DFT results

According to DFT-r2SCAN, Ta₂FeAl₃ (R3̄m) has a unit cell volume (hexagonal axes, Z = 3) of 267.7 Å³.
According to DFT-r2SCAN, AgCd₂AlSe₄ (Amm2) has a unit-cell volume of 433.8 Å³, a number of atoms in the cell of 16 and a volume per atom of 27.11 Å³.
At the DFT-r2SCAN level, Na2MgBeH6 (Fm-3m) shows a cell volume V (Z = 4) of 365.6 Å³.
According to DFT-PBEsol, Ba7Y3O2 (Cmmm) has a unit cell volume of 847.9 Å³ and a number of atoms in the cell of 24.
According to MACE-MPA-0 (machine-learned potential), Ag₃In₂Ge (P6/mmm) has a cell volume V of 138.1 Å³ and a number of formula units Z of 1.
According to DFT-r2SCAN, Co₂RuInN (P4/mmm) has a unit-cell volume of 60.60 Å³ and a number of formula units Z of 1.
According to DFT-PBEsol, Ba₂CaZn (Cmm2) (remark: doubtful: it relaxed to a cell whose proportions differ from the given one's by over 8%) has a unit cell volume (8 atoms) of 314.3 Å³.
According to RPBE, BaPbF2I2 (R-3m) has a unit cell volume (hexagonal axes, Z = 3) of 659.7 Å³ and a volume per atom of 36.65 Å³.
At the MACE-MPA-0 (machine-learned potential) level, Sc2O3 (R-3) shows a cell volume V (hexagonal axes) of 379.4 Å³ and a number of atoms in the cell of 30.
According to revPBE, rhombohedral bismuth(III) iodide (R3̄) (remark: it relaxed far from the starting structure) has a unit-cell volume (hexagonal axes) of 1606 Å³ and a number of atoms in the cell of 24.
According to BLYP, beryllium orthosilicate (Be₂SiO₄) (R3̄) has a unit cell volume (hexagonal axes) of 1155 Å³ and a number of formula units Z of 18.
At the DFT-r2SCAN level, RbCrTe₂ (R3m) shows a conventional cell volume (hexagonal axes) of 374.6 Å³ and a number of formula units Z of 3.
At the DFT-PBE level, SnGe (F-43m) shows a unit cell volume of 240.7 Å³ and a number of formula units Z of 4.
At the RPBE level, Sn₃Ge (P3m1) shows a volume of the conventional unit cell of 137.2 Å³ and a number of formula units Z of 1.
At the DFT-PBE level, Co₃CdN (Pm3̄m) shows a cell volume (Z = 1) of 56.85 Å³.
At the PET-OMAD-S (machine-learned potential) level, NiPd₂In (F4̄3m) shows a volume of the unit cell (Z = 4) of 235.8 Å³.
According to PBE0, calcium metagermanate perovskite (Pnma) has a unit cell volume (20 atoms) of 206.4 Å³ and a volume per atom of 10.32 Å³.
At the DFT-r2SCAN level, K2Mg2(SO4)3 (P213) shows a unit cell volume of 978.1 Å³ and a number of formula units Z of 4.
According to r2SCAN+rVV10, caesium thorate (Cs₂ThO₃) (P6₃/mcm) has a unit cell volume (12 atoms) of 276.1 Å³.
According to DFT-PBEsol, Sc5PBi2As2 (Imm2) has a unit cell volume (20 atoms) of 439.6 Å³.
At the AM05 level, NbRuNiAl (P4mm) shows a volume of the conventional unit cell (4 atoms) of 55.00 Å³.
At the PET-MAD-S 1.6 (machine-learned potential) level, betaII-trilithium vanadate shows a volume of the conventional unit cell (Z = 2) of 167.8 Å³ and a volume per atom of 10.49 Å³.
According to DFT-PBE, TaNbMoP₃ (Amm2) has a unit cell volume (Z = 4) of 373.1 Å³.
According to r2SCAN+U+rVV10, Li₅CrI₈ (Cmmm) has a unit cell volume (28 atoms) of 816.2 Å³.